Computed values

V(110) on LiTaO3(11−20) (lithium niobate structure)
functional: r2SCAN+rVV10
remark: this method failed a lab check: a work of adhesion's change between two substrates
ideal work of separation: 2.77 J/m2
metal–substrate work of adhesion W_a (not exceeding 2σ_metal): 2.77 J/m2
contact angle: 93.0 degrees